Computed values

When MnS2 (R-3m) is calculated with vdW-DF-cx, the DOS within ~0.2 eV of E_F is 0.485 states/eV per atom, the mean carrier speed at the Fermi energy is 2.632 10⁵ m/s, the spin polarization near E_F is -9.61 % and the largest single-site spin moment (m_max) is 2.739 μB. In the lab, MnS2 (Pa-3) shows an ordered moment of 5 μB (for Mn, 4.2 K).
We ran r²SCAN+rVV10 on Cs₃AgPo (P6₃/m, no. 176) and found that its Cs 5p electron count per atom (filled states) is 6.0, its DOS-weighted average of E − E_F over occupied Cs 5p states is -10.88 eV, its Ag 4d electron count per atom (filled states) is 9.9, its DOS-weighted average of E − E_F over occupied Ag 4d states is -4.81 eV, its Po 6p electron count per atom (filled states) is 5.3 and its DOS-weighted average of E − E_F over occupied Po 6p states is -2.51 eV.
We ran r²SCAN on Ti3Ir2Zn (P-3m1) and found that its first-neighbor distance r(Ti–Ir) is 2.59 angstrom and its first-neighbor distance r(Ti–Zn) is 2.71 angstrom.
When Li₈Nd₇Ge₁₀ (Cmmm, no. 65) is calculated with r²SCAN (remark: 4f levels left out), the calculated band-gap energy is 0.00 eV.
We ran DD-r²SCANH with spin-orbit coupling on K3BiTe3 (P213) and found that its energy by which the lowest direct gap exceeds the band gap with the DD-r2SCANH functional is 0.08 eV.
We ran r²SCAN + SOC on negative charge carriers (e⁻) in YWN₃ (Ama2, no. 40) and found that its maximum power factor per unit relaxation time (PF/τ) at 300 K is 7.6 ×10¹⁰ W/(m K² s), its maximum power factor per unit relaxation time (PF/τ) at 600 K is 14 ×10¹⁰ W/(m K² s) and its maximum power factor per unit relaxation time (PF/τ) at 900 K is 20 ×10¹⁰ W/(m K² s).
We ran r²SCAN+D3(BJ) on a 2D sheet of VSe₂ (P-6m2, no. 187) (2 layers) and found that its cleavage energy E_cl is 0.46 J/m^2.
We ran r²SCAN + SOC on hole-type charge carriers in ZnSnF₄ (P-1, no. 2) and found that its 300 K Seebeck coefficient when doped to 1e+18 carriers per cubic centimeter is 612 uV/K, its 300 K Seebeck coefficient when doped to 1e+19 carriers per cubic centimeter is 415 uV/K, its 300 K Seebeck coefficient when doped to 1e+20 carriers per cubic centimeter is 223 uV/K and its 300 K Seebeck coefficient when doped to 1e+21 carriers per cubic centimeter is 63 uV/K.